First-principles data

Formula; Symmetry; Case; Theory; 50% thermal conductivity accumulation frequency at 100 nm grain size [1/cm]; 90% thermal conductivity accumulation frequency at 100 nm grain size [1/cm]
AgZn2InTe4 (silver zinc indium telluride); I-42m; temperature: 300 K; r2SCAN+rVV10; 36; 89